Calculated properties

crystal  space group  system  theory  remark  result
Ca3Fe2Si4O14  P21/c  -  r2SCAN+U  -  ρ 3.33 g/cc; energy relative to competing phases 107 meV per atom
triclinic C38H24Co2N6O10  P-1  -  DFT-HSE06  -  calculated minimum direct band gap 3.35 eV
orthorhombic MoZnTeO6  P21212  free carriers (electrons)  r2SCAN + SOC  -  absolute Seebeck coefficient S(T = 300 K) at doping level N = 1e+18 cm⁻³ -645 μV K⁻¹; absolute Seebeck coefficient S(T = 300 K) at doping level N = 1e+19 cm⁻³ -447 μV K⁻¹; absolute Seebeck coefficient S(T = 300 K) at doping level N = 1e+20 cm⁻³ -256 μV K⁻¹; absolute Seebeck coefficient S(T = 300 K) at doping level N = 1e+21 cm⁻³ -97 μV K⁻¹
monoclinic Sn2Pd2La  P21/m  -  DFT-r2SCAN  -  Vzz at the La nucleus 3.11 ×10²¹ V/m²; ηQ(La) 0.16; magnitude of the La quadrupole coupling constant 15.5 MHz; highest La NQR frequency 3.31 MHz
Tl2ZnPu3O12  C2/m  -  r2SCAN shifted to the HSE06 gap  -  calculated blueshift of the absorption onset from the bandgap 0.03 eV; direct-transition absorption onset at α = 10 × 10⁴ cm⁻¹ 2.61 eV; absorption coefficient at 589 nm from direct transitions 0.00 per μm; photovoltaic efficiency limit of a 0.5 μm film from direct optical transitions 10.4 %
MnNi6Ga  P4/mmm  -  rMS-RPBEl  doubtful: it includes the strain energy of another functional's geometry  ΔHf -0.25 eV atom⁻¹
orthorhombic InSb3S6  Cmc21  -  DFT-HSE06  -  calculated band gap energy Eg of the free-standing monolayer 2.30 eV
tetragonal In2Au2ZrScMg2  P-4m2  -  vdW-DF3-opt2  -  DOS near EF (about ±0.2 eV) 0.358 states/eV per atom
rhombohedral ordered BaSe0.5S0.5  R-3m  -  r2SCAN+rVV10 and r2SCAN  -  Froehlich coupling parameter of the electron polaron 2.09; electron polaron binding energy 57 meV; effective mass of the electron polaron 0.67 m0; Fröhlich polaron coupling constant for holes 2.80; polaronic binding energy of a hole 77 meV; m* (hole polaron) 1.6 m0
triclinic ordered Hf0.875Zr0.125O2  P1  (100) slab  DFT-r2SCAN  -  surface energy γ 1.45 J m-2
monoclinic Au2PdSr4  Cm  -  DFT-r2SCAN  -  ΔHf -0.65 eV atom⁻¹
tetragonal AgPt4Ca2Sb3  P-4m2  -  DFT-r2SCAN  -  mean atoms-in-molecules (AIM) basin volume for Ca 14.8 Å3; mean atoms-in-molecules (AIM) basin volume for Pt 25.7 Å3; mean atoms-in-molecules (AIM) basin volume for Ag 19.3 Å3; mean atoms-in-molecules (AIM) basin volume for Sb 22.6 Å3
Lu2Ti4O11  C2/c  O vacancy, site 8f at 0.13 0.2 0.95  DFT-HSE06  further charges may be stable  ε(2+/+) − Ev 3.76 eV; Ec − ε(2+/+) 1.05 eV; ε(+/0) − Ev 3.96 eV; Ec − ε(+/0) 0.85 eV
orthorhombic CrLaB4  Cmmm  -  DFT-PBEsol  -  ΔHf -0.49 eV atom⁻¹
rhombohedral Zn3MgSe3Te  R3m  (11-20) slab, 4.1 Å thin film  DFT-PBEsol  -  calculated direct gap Eg,dir 2.527 eV
monoclinic CuF2  C2/m  -  r2SCAN+U  -  net magnetization 0.00 Bohr magnetons per atom